Calculations on Rb4AuBr2Cl (P2/m) with r²SCAN yield a volume of the unit cell of 322.7 Å³, a number of formula units Z of 1 and a volume per atom of 40.34 Å³.

With LDA, we obtain for CdSnO2 (P4/nmm) a volume of the unit cell (Z = 2) of 121.6 Å³.

Calculations on TlTaO4 (P2/c) with HSE06 yield a conventional cell volume (Z = 2) of 153.1 Å³.

With SevenNet-0 (machine-learned potential), we obtain for Cs2ReF6 (P-3m1) a unit cell volume (9 atoms) of 180.0 Å³.